* cubic GaAuTi (F-43m): LMBJ calculated minimum direct band gap 0.941 eV
* monoclinic Cs<sub>2</sub>CN<sub>2</sub> (C2/m): SCAN+rVV10 effective mass of electrons 0.87 m0
* monoclinic SnHgCu<sub>2</sub>S<sub>2</sub>TeSe (Cm): r2SCAN meta-GGA crystal density 6.135 g cm⁻³, average nearest-neighbor distance 2.424 angstrom, a 8.236 angstrom, unit-cell edge length b 8.219 angstrom, lattice parameter c 7.026 angstrom, β angle of the conventional unit cell 125.3 °
* Tl2CuI2F2 (P-1): r2SCAN+U+rVV10 E above hull 42 meV/atom, crystal density 7.06 g cm⁻³, SOC-corrected formation energy -1.144 eV atom⁻¹
* monoclinic DyTb<sub>2</sub>Tl<sub>3</sub>Se<sub>6</sub> (C2/m): r2SCAN+rVV10 shifted to the HSE06 gap (remark: 4f levels left out) calculated onset energy in excess of the band gap E<sub>g</sub> 1.12 eV, direct absorption onset at α = 10 μm⁻¹ 3.43 eV, direct-transition absorption coefficient α(589 nm) 0.00 per μm, theoretical maximum power conversion efficiency of a 0.5 μm thick solar cell from direct absorption 3.9 %
* hexagonal Sc<sub>2</sub>NaRbS<sub>4</sub> (P-6m2): HSE06+BSE binding energy of the first direct exciton 0.500 eV, photon energy of the first optically allowed exciton resonance 3.051 eV, n at 589 nm including e–h interaction 2.678
* orthorhombic Al<sub>4</sub>La (Imma): r2SCAN meta-GGA plasma frequency 3.92 eV, Fermi velocity v<sub>F</sub> (rms) 6.15 ×10⁵ m/s, ρλ 21.6 ×10⁻¹⁶ Ω m², lowest free-carrier plasma energy 2.95 eV, plasma frequency along the direction where it is highest 5.13 eV, resistivity × MFP along the best axis 13.9 ×10⁻¹⁶ Ω m²
* monoclinic Pa<sub>2</sub>LiO<sub>5</sub> (C2/c): r2SCAN meta-GGA Pa 6d contribution to N(E<sub>F</sub>) in states per eV per Pa atom 0.020, Pa 5f contribution to N(E<sub>F</sub>) in states per eV per Pa atom 0.98, O 2p contribution to N(E<sub>F</sub>) in states per eV per O atom 0.012
* mullite-type Al<sub>4</sub>Bi<sub>2</sub>O<sub>9</sub>: r2SCAN meta-GGA formation energy per atom -2.66 eV atom⁻¹
* glassy Y<sub>2</sub>O<sub>3</sub>, Co incorporated on the Y site, mean of the individual site values: HSE06 hybrid DFT (remark: this method missed its lab check; a learned potential made the glass; only 2 of 5 sites gave a value) vertical trap level above the valence band edge for q = 0 → +1 -0.29 eV, E<sub>CBM</sub> − ε<sub>vert</sub>(0→+1) 5.48 eV, vertical trap level above the valence band edge for q = -1 → -2 5.39 eV, E<sub>CBM</sub> − ε<sub>vert</sub>(-1→-2) -0.22 eV
* tetragonal GaFe<sub>2</sub>Si (P4/mmm), neutral N interstitial, 32-atom simulation cell: r2SCAN meta-GGA maximum host-atom displacement 0.344 angstrom
* cubic BiOsNb (F-43m), lattice parameters set to NbOsSb values: HSE12 calculated band gap 1.24 eV
* CdSnZn2O4 (P2/m): HSE06 hybrid DFT calculated band gap 0.71 eV
* orthorhombic FeWB<sub>2</sub> (Amm2): r2SCAN meta-GGA tungsten electric field gradient (V<sub>zz</sub>) -7.67 ×10²¹ V/m², η<sub>Q</sub>(W) 0.18, iron electric field gradient (V<sub>zz</sub>) -1.53 ×10²¹ V/m², η<sub>Q</sub>(Fe) 0.18
* Mg6Ni16As7 (Fm-3m): r2SCAN meta-GGA shortest Ni–As bond length 2.33 angstrom, shortest Mg–Ni bond length 2.74 angstrom
* monoclinic PdZnLa<sub>2</sub>O<sub>6</sub> (P2<sub>1</sub>/c), evaluated at temperature T = 300 K: r2SCAN meta-GGA intragranular κ<sub>lat</sub> along the a axis (grain size 100 nm) 2.9 W/m-K, phonon thermal conductivity in the b direction inside one 100 nm grain 2.5 W/m-K, lattice thermal conductivity κ<sub>L</sub> of an individual 100 nm crystallite along the c axis 2.9 W/m-K
* rhombohedral ScBiF<sub>6</sub> (R-3): r2SCAN meta-GGA electron polaron coupling constant α 5.10, polaron binding energy for electrons 320 meV, polaron effective mass m*<sub>p</sub> (electron) 4.9 m0, dimensionless Fröhlich hole–phonon coupling constant 5.43, hole polaron stabilization energy 343 meV, hole polaron effective mass 6.3 m0
* chalcopyrite In<sub>0.5</sub>Al<sub>0.5</sub>As (I-42d), free carriers (electrons): HSE06 with spin–orbit coupling Seebeck coefficient S at T = 900 K and doping concentration 1e+18 cm⁻³ -361 uV/K, Seebeck coefficient S at T = 900 K and doping concentration 1e+19 cm⁻³ -193 uV/K, Seebeck coefficient S at T = 900 K and doping concentration 1e+20 cm⁻³ -158 uV/K
* rhombohedral Y<sub>3</sub>O<sub>2</sub> (R-3m): DFT (PBEsol) atomic volume 17.3 Å^3/atom
* tetragonal IrLaAs (I4<sub>1</sub>md): r2SCAN meta-GGA temperature coefficient of resistivity at 300 K 0.34 % per K, volume resistivity at 77 K 23 uOhm cm, 300 K resistivity of a 8 nm line along the most conductive of the three axes 120 uOhm cm, current-weighted MFP at 300 K 2.1 nm, τ<sub>Drude</sub> (300 K) 4.7 fs, κ<sub>el</sub> at 300 K from the Wiedemann–Franz relation 6.6 W/m-K
* monoclinic Zn<sub>2</sub>ScLa<sub>6</sub> (C2/m): r2SCAN meta-GGA elastic stiffness constant C<sub>11</sub> 56.3 GPa, elastic stiffness constant C<sub>12</sub> 22.5 GPa, elastic stiffness constant C<sub>13</sub> 23.4 GPa, elastic stiffness constant C<sub>22</sub> 57.5 GPa, elastic stiffness constant C<sub>23</sub> 21.5 GPa, elastic stiffness constant C<sub>33</sub> 54.8 GPa
* monoclinic barium ditelluride (BaTe<sub>2</sub>) (C2/m): r2SCAN+rVV10 m*<sub>h</sub>,b 0.16 m0, hole band mass in a direction inclined at 10° to [100] 0.40 m0, m<sub>h</sub> at 10° to the (001) plane normal 2.5 m0
* Pd2GaSb (P21/c): r2SCAN meta-GGA density of electronic states at ε<sub>F</sub> 0.29 per eV per atom
* orthorhombic WCaSr<sub>2</sub>O<sub>6</sub> (Pmmn): r2SCAN meta-GGA magnitude of C<sub>Q</sub>(Ca) 1.04 MHz, highest pure quadrupole resonance frequency of calcium 0.202 MHz, tungsten electric field gradient (V<sub>zz</sub>) 3.63 ×10²¹ V/m², η<sub>Q</sub>(W) 0.56